Compound	Space group	System	Functional	Remark	Result
SrCaZnSbP	Cmc21	electrons	HSE06 with spin–orbit coupling	-	thermoelectric power (TEP) at 600 K with doping of 1e+18 per cubic centimetre -539 uV/K; thermoelectric power (TEP) at 600 K with doping of 1e+19 per cubic centimetre -366 uV/K; thermoelectric power (TEP) at 600 K with doping of 1e+20 per cubic centimetre -174 uV/K; thermoelectric power (TEP) at 600 K with doping of 1e+21 per cubic centimetre -36 uV/K
AgC3N5O5	P2_1/c	-	hybrid DFT (HSE06)	-	calculated Eg 2.68 eV
3C-carborundum	-	conduction electrons	HSE06 with spin–orbit coupling	-	thermoelectric power (TEP) at 600 K with doping of 1e+18 per cubic centimetre -529 uV/K; thermoelectric power (TEP) at 600 K with doping of 1e+19 per cubic centimetre -333 uV/K; thermoelectric power (TEP) at 600 K with doping of 1e+20 per cubic centimetre -151 uV/K
La2MnO12Ra2W2	R-3m	-	r²SCAN+U	-	in-plane electron effective mass m*ab 2.0 m_e; electron effective mass along c 5.9 m_e
CdHgS2	P3m1	-	vdW-DF2	-	atomic volume 28.9 Å³ per atom
Ag3Ga2LaO6	C2/m	ε_[100] = +2%, uniaxial	hybrid DFT (HSE06)	-	calculated Eg 2.22 eV
KLiMnO2	C2/m	collinear AFM, moments changing sign from one (010) plane to the next	PBEsol+SOC	-	largest single-site spin moment (m_max) 4.222 μB; largest magnitude of the atomic orbital moment μL 0.001 μB; energy relative to the FM-initialized state -2.09 meV per Mn atom
CaLaPt2Si2	P-3m1	-	DFT (r2SCAN)	-	bare Drude plasma energy 4.76 eV; minimum unscreened plasma energy over polarizations 1.94 eV; first (lowest) plasmon energy 13.49 eV; localized surface plasmon resonance quality factor −ε1/ε2 at 633 nm 0.63; solar absorptance of an opaque sample 41 %
gamma-CuTi-type AgZr	-	-	BEEF-vdW, with its ensemble's spread	-	heat of formation -0.10 eV/atom
In2NiY	Cmcm	(001) surface plane, film thickness 10.9 Å	DFT-LDA	doubtful: it includes the strain energy of another functional's geometry	E_surf 1.59 J/m²
Ce2Ru2Al	Cmce	-	DFT (r2SCAN)	-	mass density 8.26 g cm⁻³
O3PtZn	R-3	-	DFT (r2SCAN)	-	modulus of rigidity 41.4 GPa; Young's modulus (Y) 116 GPa; Poisson's coefficient ν 0.39; mass density 9.44 g cm⁻³; bulk modulus B 176 GPa; elastic anisotropy index Aᵁ 4.8